Calculated properties

Task: estimate the DFT-r2SCAN result for rhombohedral Mg3TiTa3N8 (R-3m, rhombohedral).
Answer: worst-axis ρ0λ 31.8 ×10⁻¹⁶ Ω m²

Task: estimate the DFT-HSE06 result for cubic Na3CeF8 (Pm-3m, cubic).
Answer: calculated single-spin-channel band gap 5.15 eV

Task: estimate the DFT-r2SCAN result for Yb2Zn(SO4)2(TeO3)2 (P-1).
Answer: Vzz(S) -0.71 ×10²¹ V/m², asymmetry parameter of the electric field gradient at S 0.92, S quadrupolar coupling magnitude 1.20 MHz and highest ν_NQR(S) 0.678 MHz

Task: estimate the DFT-r2SCAN result for tetragonal V5NiIn2 (I4/mcm, tetragonal).
Answer: formation energy per atom 0.05 eV atom⁻¹

Q: What does PET-OMAD-S (machine-learned potential) give for Sc3LiIn3Si2 (P-62m) (remark: without LO-TO splitting)?
A: The ω_max(Γ) is 480 1/cm.

Task: estimate the DFT-HSE06 result for triclinic Cd15Ga16SnO16N16 (P1, triclinic).
Answer: calculated band gap including spin-orbit coupling 1.13 eV, crystal density 6.54 g/cc and energy relative to the most stable decomposition products 131 meV atom⁻¹

Q: What does DFT-r2SCAN give for tetragonal Fe3CoAl4 (P4/mmm, tetragonal)?
A: The mean atomic volume is 12.2 Å³/atom.

Q: What does DFT-r2SCAN give for tetragonal Sc2FeAlC (P4/mmm, tetragonal)?
A: The calculated energy band gap is 0.00 eV.

Task: estimate the DFT-r2SCAN result for a-ZrO2 with a Pt3Ca overlayer (remark: a learned potential made the glass).
Answer: vacuum WF of the gate electrode with the dielectric removed 2.845 eV and work of separation W_sep without relaxation 2.387 J/m^2

Task: estimate the r²SCAN with HSE06 band edges result for a vacant oxygen site in monoclinic Ca3WO6 (P21/c, monoclinic) (site 4e at 0.17 0.18 0.45) (remark: further charges may be stable).
Answer: unpaired-electron count n_unp at a net charge of +2 0.00, unpaired-electron count n_unp at a net charge of +1 1 and unpaired-electron count n_unp at a net charge of 0 0.00

Q: What does DFT-r2SCAN give for orthorhombic BaNi5Ga3 (Cmcm, orthorhombic)?
A: The bare Drude plasma energy is 2.84 eV, the smallest principal value of unscreened ħω_p is 2.32 eV, the lowest-energy plasmon is 12.29 eV, the localised surface plasmon Q factor (−ε1/ε2) for 633 nm light is 0.45, the solar energy absorption of an opaque layer is 38 % and the visible light transmittance of a 10 nm film is 30 %.

Q: What does DFT-r2SCAN give for monoclinic Li2Pb3US6 (C2/m, monoclinic)?
A: The electron density-of-states effective mass is 10 mₑ, the effective density of states in the conduction band at room temperature is 8e+20 cm^-3, the ΔE to next CB (same spin) is 0.01 eV, the mh is 7.1 mₑ, the hole density-of-states effective mass is 4.1 mₑ and the VB effective density of states at room temperature is 2.1e+20 cm^-3.